First-principles data

a-Si0.63Al0.28B0.09O0.965N0.567 was studied in r2SCAN+rVV10 (remark: a learned potential made the glass), where its electronic dielectric constant equals 2.97 and its zero-frequency dielectric constant equals 6.56.